Simulation summary

ScSbSeTe2 (space group R3m), sheet, 1 layer / rVV10 / cleavage energy: 0.42 J/m2
Janus SnSSe (space group P3m1), sheet, 2 layers / PET-OMat-S+D3(BJ) (machine-learned potential) / cleavage energy: 0.36 J/m2
hexagonal InTe (indium monotelluride) (space group P6_3/mmc, hexagonal), sheet, 1 monolayer / MACE-MPA-0+D3(BJ) (machine-learned potential) / cleavage energy: 0.28 J/m2
monoclinic AgAlCl4 (silver tetrachloroaluminate) (space group C2/m, monoclinic), sheet, thickness of 2 layers / PBE+D3(BJ) / cleavage energy: 0.22 J/m2
CdI2-type tin diselenide, sheet, thickness of 3 layers / PET-OMat-S+D3(BJ) (machine-learned potential) / cleavage energy: 0.39 J/m2
monoclinic SnGeS2Se2 (space group Pm, monoclinic), sheet, thickness of 2 layers / MACE-MPA-0+D3(BJ) (machine-learned potential) / cleavage energy: 0.41 J/m2
monoclinic hafnium zirconium titanium selenide HfZr2TiSe8 (space group P2/m, monoclinic), sheet, thickness of 2 layers / r2SCAN+D3(BJ) / cleavage energy: 0.37 J/m2
BaSnF4 (space group P4/nmm), sheet, 2 layers / PBE+D3(BJ) / cleavage energy: 0.28 J/m2
hexagonal MoPI (space group P6_3mc, hexagonal), sheet, thickness of 2 layers / PBE+D3(BJ) / cleavage energy: 1.33 J/m2
Ge2SSe (space group P21/m), sheet, 1 layer / rev-vdW-DF2 / cleavage energy: 0.50 J/m2
Hf2N2ClBr (space group R3m), sheet, 2 layers / PBE+D3(BJ) / cleavage energy: 0.31 J/m2
trigonal MoSeTe (space group P-3m1, trigonal), sheet, thickness of 3 layers / PBE+D3(BJ) / cleavage energy: 0.60 J/m2
trigonal indium gallium selenide InGaSe2 (space group P3m1, trigonal), sheet, 1 monolayer / PBE+D3 / cleavage energy: 0.30 J/m2
rhombohedral NiO8Cl2 (space group R-3, rhombohedral), sheet, thickness of 2 layers / rev-vdW-DF2 / cleavage energy: 0.14 J/m2
monoclinic zirconium titanium selenide ZrTiSe4 (space group P2/m, monoclinic), sheet, thickness of 2 layers / PBE+D3(BJ) / cleavage energy: 0.53 J/m2
orthorhombic MgAu2SiS4 (space group Pmn2_1, orthorhombic), sheet, thickness of 2 layers / optB86b-vdW (remark: doubtful: it includes the strain energy of another functional's geometry) / cleavage energy: 0.42 J/m2